Task: estimate the r2SCAN+SOC result for W6MoSn (Pm-3, No. 200).
Answer: unit cell volume 131.7 Å³, number of atoms in the cell 8 and volume per atom 16.46 Å³